tetragonal CoRbBr$_{4}$ (space group I4$_{1}$/amd) by HSE06 → computed min. direct gap 2.26 eV
triclinic C$_{13}$H$_{17}$NO$_{3}$ (space group P-1) by HSE06 → computed min. direct gap 4.01 eV, computed E$_{g}$ (with SOC) 3.85 eV